Crystal  Space group  Case  Method  Remark  Result
monoclinic VAg4  C2/m  -  HSE06  doubtful: it includes the strain energy of another functional's geometry  formation energy 0.10 eV/atom
CsRbV2N4  F-43m  -3.6% biaxial strain in the (001) plane, other dimensions held  MS-PBEl  -  energy relative to the unstrained structure 37.01 meV atom⁻¹; average in-plane stress (tensile positive) -9.358 GPa
C40 TaGe2  -  -  r²SCAN  -  average DOS within approximately ±0.2 eV of the Fermi level 0.343 states/eV per atom
C9H7N7  Pc  -  r²SCAN+rVV10  -  2p-projected electron count per C site in the occupied bands 2.7; centroid of the occupied C 2p PDOS (E_VBM = 0) -4.84 eV; 1s-projected electron count per H site in the occupied bands 0.7; centroid of the occupied H 1s PDOS (E_VBM = 0) -6.27 eV; 2p-projected electron count per N site in the occupied bands 3.4; centroid of the occupied N 2p PDOS (E_VBM = 0) -4.45 eV
orthorhombic HfMn2Al10  Cmcm  -  r²SCAN  -  hafnium electric field gradient (V_zz) 4.97 ×10²¹ V/m²; EFG asymmetry (Hf) 0.40; modulus of the hafnium nuclear quadrupole coupling e²Qq/h 405 MHz; maximum hafnium nuclear quadrupole resonance (NQR) frequency 85.3 MHz; manganese electric field gradient (V_zz) 1.48 ×10²¹ V/m²; EFG asymmetry (Mn) 0.49
rhombohedral CaLa2ZrO6  R-3  -  r²SCAN  -  wavenumber ν̃ of the most intense IR line 324 cm-1; band strength A of the most intense IR absorption 4938 km/mol; combined IR intensity of all vibrational modes 10319 km/mol; max. polar LO freq. 639 cm-1
tetragonal RuGa3  P42/mnm  electrons  HSE06 + SOC  -  thermoelectric power (TEP) at 600 K with doping of 1e+18 per cubic centimetre -614 μV/K; thermoelectric power (TEP) at 600 K with doping of 1e+19 per cubic centimetre -424 μV/K; thermoelectric power (TEP) at 600 K with doping of 1e+20 per cubic centimetre -239 μV/K; thermoelectric power (TEP) at 600 K with doping of 1e+21 per cubic centimetre -117 μV/K
YAgS2  P2/m  -  r²SCAN  -  silver electric field gradient (V_zz) 6.92 ×10²¹ V/m²; EFG asymmetry (Ag) 0.88